Computed values

When Ge$_3$Si$_2$C (P3m1) is calculated with GFN1-xTB (tight binding), the unit cell volume (Z = 1) is 119.3 Å³.

We ran PET-MAD-S 1.6 (machine-learned potential) on Ga2AlSbAs2 (C222) and found that its unit cell volume is 487.0 Å³ and its number of formula units Z is 4.

When Zr$_6$FeGa$_2$ (P$\bar{6}$2m) is calculated with GAM, the unit cell volume (Z = 1) is 180.3 Å³.

We ran PBEsol+D3(BJ) on CdMgTe2 (P3m1) and found that its unit cell volume is 131.9 Å³ and its number of formula units Z is 1.